Calculated properties

When wolframite-type magnesium tungsten oxide is calculated with PET-OMAD-S (machine-learned potential), the Voigt–Reuss–Hill shear modulus is 60.87 GPa, the Young's modulus E in the Hill approximation is 159.5 GPa, the Hill-averaged Poisson ratio is 0.310, the polycrystalline P-wave velocity is 5.678 km/s, the polycrystalline transverse sound velocity is 2.977 km/s and the Debye temperature from elastic wave velocities is 446.2 K.

When Ba$_{2}$MgS$_{2}$I$_{2}$ (No. 139) is calculated with PET-OMat-S+D3(BJ) (machine-learned potential), the Voigt–Reuss–Hill shear modulus is 19.79 GPa, the Young's modulus E in the Hill approximation is 50.06 GPa, the elastic tensor component C$_{11}$ is 70.72 GPa, the elastic tensor component C$_{12}$ is 27.95 GPa, the elastic tensor component C$_{13}$ is 17.59 GPa and the elastic tensor component C$_{33}$ is 55.68 GPa.